DFT results

r2SCAN+rVV10 predicts that AlGeTe3 (Cmc21) has an atomic volume of 30.1 Å³/atom.
r2SCAN meta-GGA predicts that Zn10MgSr (Pmmm, orthorhombic) has an interband part of Im ε(ω) at a photon energy of 0.5 eV of 135, an interband part of Im ε(ω) at a photon energy of 0.75 eV of 60, an interband part of Im ε(ω) at a photon energy of 1 eV of 36, an interband part of Im ε(ω) at a photon energy of 1.25 eV of 31, an interband part of Im ε(ω) at a photon energy of 1.5 eV of 31 and an interband part of Im ε(ω) at a photon energy of 2 eV of 25.
r2SCAN meta-GGA predicts that Sc2La2O (P4/mmm, tetragonal) has a real part ε_1 of the complex permittivity for 633 nm light of -6.1 and an ε_2 at 633 nm of 16.
SCAN predicts that ThSF2 (Pmmn, orthorhombic) has a formation enthalpy of -3.68 eV per atom.
r2SCAN+DMFT at 600 K, paramagnetic predicts that Cr2CdSeS3 (Imm2, orthorhombic) (double counting: following, kelvin: 600) has a band gap of the paramagnetic state from DMFT of 1.6 eV, a largest long-lived local moment along one axis in paramagnetic DMFT of 3.12 Bohr magnetons and a highest DMFT-calculated instantaneous local moment along the quantization axis of 3.32 Bohr magnetons.
r2SCAN+rVV10 predicts that MgLa2N (R3m, rhombohedral) has a free-carrier plasma energy without interband screening of 2.62 eV, a minimum Drude plasma frequency over polarization directions of 1.65 eV, a lowest plasmon excitation energy of 11.66 eV, a plasmonic figure of merit −ε′/ε″ at 633 nm of 0.57, a fraction of incident sunlight absorbed by an opaque specimen of 41 % and a daylight transmittance of a 10 nm film of 45 %.
r2SCAN+U predicts that CuAg2P2O7 (C2/c, monoclinic) has a silver 4d occupation number per atom of 9.9, a band center ε_4d − E_VBM of occupied Ag states of -1.57 eV, a copper 3d occupation number per atom of 9.2, a band center ε_3d − E_VBM of occupied Cu states of -4.20 eV, a phosphorus 3p occupation number per atom of 1.1 and a band center ε_3p − E_VBM of occupied P states of -6.47 eV.
r2SCAN+rVV10 gives trigonal CaI2 (0001) on top of monoclinic LaNbO4 (010) a work per unit area to separate the interface into two free surfaces of 0.26 J/m^2, a minimum atom–atom distance between film and substrate of 3.35 Å and an interface dipole potential step ΔV of -0.27 eV.
r2SCAN shifted to the HSE06 gap gives Li6WN4 (lithium nitridotungstate) (P42/nmc, tetragonal) a lowest photon energy with direct absorption coefficient α_dir ≥ 1 μm⁻¹ of 4.61 eV, a calculated absorption onset energy minus bandgap of 0.31 eV, a lowest photon energy with direct absorption coefficient α_dir ≥ 10 μm⁻¹ of 4.72 eV, an absorption coefficient at 589 nm from direct transitions of 0.00 per μm and a maximum theoretical PV efficiency for a 0.5-micrometer-thick absorber (direct absorption only) of 0.0 %.
r2SCAN meta-GGA gives ZnHf4N2 (Cmcm, orthorhombic) a principal component of the electric field gradient at the zinc site of 2.90 ×10²¹ V/m², an asymmetry parameter η of the Zn EFG tensor of 0.10, an absolute value of eQV_zz/h at the zinc nucleus of 8.57 MHz, a highest zero-field quadrupole resonance frequency of the Zn nuclei of 2.56 MHz, a principal component of the electric field gradient at the nitrogen site of -0.92 ×10²¹ V/m² and an asymmetry parameter η of the N EFG tensor of 0.83.
PET-MAD-S 1.6 (machine-learned potential) predicts that PtTa8 (Fmmm, orthorhombic) has a K_0 of 166 GPa.
HSE06 hybrid DFT gives AgCu3Ba2O4 (C2/m, monoclinic) a lowest zone-center optical phonon frequency (negative if imaginary) of 41.32 1/cm.